Calculated properties

B2 HfCo (space group Pm-3m, cubic) by HISS (remark: not the ground state) → cell volume V 33.16 Å³, number of atoms in the cell 2, volume per atom 16.58 Å³
Ga5PAs3Sb (space group Imm2) by PET-OMAD-S (machine-learned potential) → cell volume V (20 atoms) 464.5 Å³, volume per atom 23.23 Å³